Simulation summary

1. Y2Ir4Ge3Si (space group P-4m2): r2SCAN occupation n_4p per Ge atom 2.8, DOS-weighted average of E − E<sub>F</sub> over occupied Ge 4p states -4.29 eV, occupation n_3p per Si atom 2.7, DOS-weighted average of E − E<sub>F</sub> over occupied Si 3p states -4.14 eV
2. Ca2InSn (space group P21/m): r2SCAN density of states at the Fermi energy including spin-orbit interaction 0.38 per eV per atom